| crystal | symmetry | method | cell volume V (4 atoms) [Å³] | volume per atom [Å³] |
|---|---|---|---|---|
| ordered InP0.5Sb0.5 | P-4m2, No. 115 | PET-MAD-S 1.6 (machine-learned potential) | 120.2 | 30.05 |